Computed values

According to r²SCAN, the triclinic samarium borate(001) surface (outermost layer 2 O, subsurface Sm) (remark: 4f levels left out) has a filled surface states above valence top of 0.34 eV, an empty surface states below conduction bottom of 0.34 eV and a tensile surface stress averaged over directions of 1.7 N/m.